Computed values

With HSE06+D3(BJ), we obtain for bismuth tellurium iodide (BiTeI) in C2/m, monoclinic a unit cell volume of 412.3 Å³ and a number of atoms in the cell of 12.

Calculations on RbV2O6H in C2/c, monoclinic with DFT-r2SCAN yield a unit-cell volume of 720.4 Å³ and a number of atoms in the cell of 40.

With DFT-PBEsol, we obtain for K2CAs2 in C2/m, monoclinic a cell volume of 300.7 Å³ and a number of atoms in the cell of 10.

With r2SCAN+D3(BJ), we obtain for zircon-type BNbO4 a unit-cell volume of 211.7 Å³, a number of atoms in the cell of 24 and a volume per atom of 8.819 Å³.

With N12, we obtain for SrCaSiGeN2 in Pm, monoclinic a cell volume V of 191.3 Å³ and a number of atoms in the cell of 12.

Calculations on the chromium iron oxide CrFeO3 in R-3, rhombohedral with DFT-PBE yield a unit cell volume (hexagonal axes, Z = 6) of 300.6 Å³.

Calculations on MgNa2SiSe4 in I-42m, tetragonal with CAM-B3LYP yield a unit cell volume (16 atoms) of 437.0 Å³.

Calculations on indium(II) sulfide (InS) in Pnnm, orthorhombic with DFT-HSE06 yield a conventional cell volume of 203.6 Å³ and a number of atoms in the cell of 8.

With MACE-MPA-0 (machine-learned potential), we obtain for the zinc tungsten nitride Zn3WN4 in I-42m, tetragonal a conventional cell volume of 199.9 Å³, a number of atoms in the cell of 16 and a volume per atom of 12.49 Å³.

Calculations on Pt6SiGe in I-42m, tetragonal with DFT-HSE06 yield a unit cell volume (16 atoms) of 237.8 Å³.

Calculations on AlNO4 in P21, monoclinic with DFT-r2SCAN yield a unit-cell volume (Z = 2) of 132.8 Å³.

Calculations on CaAl2Si2-type BaCd2As2 in P-3m1 with PET-OMAD-S (machine-learned potential) yield a conventional cell volume of 133.8 Å³ and a number of atoms in the cell of 5.